Calculated properties

Calculations on Au<sub>3</sub>AgTa<sub>6</sub> in Amm2 with EAM (force field) (remark: doubtful: it relaxed to a cell whose proportions differ from the given one's by over 8%) yield a volume of 18.2 Å³ per atom. With HSE06, we obtain for Te on Sb's site next to a vacancy of Ga in zinc-blende GaSb in F-43m (remark: shallow levels aren't counted) a highest stable charge of 0 e and a lowest stable charge of -2 e. With r²SCAN+rVV10, we obtain for Sn<sub>3</sub>Se<sub>4</sub> in R-3m (remark: metallic, and in good metals electrons carry most of the heat) a bulk over shear modulus of 2.73, a longitudinal sound speed of 3.09 km/s, a transverse sound speed of 1.53 km/s, a mean sound speed of 1.72 km/s, a Debye temperature of 172 K and a minimum lattice thermal conductivity of 0.39 W/(m K). Calculations on Na2ZnSi2O6 in Fdd2 with r2SCAN yield a hydrostatic bulk modulus of 61.2 GPa. Calculations on CrPdAs in P-62m with r2SCAN yield an absorption of a small sphere in water (400 to 700 nm) of 13 μm²/μm³ and an absorption of a small sphere in water (700 to 1350 nm) of 4.0 μm²/μm³. Calculations on TiZr<sub>2</sub>C<sub>2</sub> in C2/m with PBEsol+DMFT at 600 K with a fixed double counting, paramagnetic yield a paramagnet's gap by DMFT of 0.0 eV, a mass enhancement by DMFT of 1.10, an electronic heat capacity coefficient γ by DMFT, per formula unit of 5.4 mJ/(mol K²), a largest instantaneous local moment along one axis by DMFT of 1.54 μB and a paramagnet's largest lasting local moment along one axis by DMFT of 0.10 μB. Calculations on 2H-chromium disulfide in P6<sub>3</sub>/mmc with r²SCAN+rVV10 yield a density of 3.79 g/cm³, an energy above competing phases of 177 meV/atom and a cohesive energy of 4.01 eV/atom. With r2SCAN, we obtain for IrRh<sub>6</sub>V in P4/mmm a volume of 13.7 Å³ per atom. Calculations on FrRu(SO4)2 in C2/m with r2SCAN yield an electron density of states mass of 19 m_e, an effective density of conduction states at 300 K of 2e+21 per cm³, a distance to the next conduction band of its spin of 1.18 eV, a hole mass of 7.3 m_e, a hole density of states mass of 7.4 m_e and an effective density of valence states at 300 K of 5e+20 per cm³. Calculations on PaLi<sub>3</sub>Ge<sub>2</sub>Se<sub>6</sub> in C2/m with r2SCAN yield a field gradient Vzz (Pa) of 9.57 ×10²¹ V/m², a field gradient's asymmetry (Pa) of 0.17, a field gradient Vzz (Ge) of -0.71 ×10²¹ V/m², a field gradient's asymmetry (Ge) of 0.22, a quadrupole coupling size (Ge) of 3.39 MHz and a highest NQR line (Ge) of 0.563 MHz. With PBEsol, we obtain for Rh<sub>4</sub>TiAg<sub>3</sub> in P4/mmm a bulk modulus of 192 GPa. With r2SCAN, we obtain for silver aluminium sulfide (AgAlS<sub>2</sub>) in R3m an electron effective mass of 0.24 electron masses. With r²SCAN+rVV10, we obtain for AgLiPo in F-43m an energy above hull of 69 meV/atom, a cohesive energy of 2.84 eV/atom, a density of 6.99 g/cm³ and a formation energy with spin-orbit coupling of -0.354 eV/atom. Calculations on a native Hf interstitial (Hf<sub>i</sub>) in Hf<sub>3</sub>Ba<sub>2</sub>O<sub>8</sub> in C2/m with r²SCAN with HSE06 band edges (remark: further charges may be stable) yield a zero phonon line (hole capture at charge +3) of 3.95 eV, a relaxation energy (hole capture at charge +3) of 0.91 eV, a mean phonon energy (hole capture at charge +3) of 63 meV, a lower bound on the Huang Rhys factor (hole capture at charge +3) of 14.5, a classical barrier to nonradiative capture (hole capture at charge +3) of 2.53 eV and an emission peak if radiative (hole capture at charge +3) of 3.04 eV. Calculations on Al<sub>7</sub>Ag<sub>5</sub>Pr in Imm2 with r2SCAN yield a density of 6.24 g/cm³, an energy above competing phases of 0 meV/atom and a states at Fermi level of 0.26 per eV per atom. Calculations on VAm<sub>2</sub>MgO<sub>6</sub> in C2/m with r²SCAN+U yield an energy above hull of 35 meV/atom, a density of 9.42 g/cm³ and a formation energy with spin-orbit coupling of -3.061 eV/atom.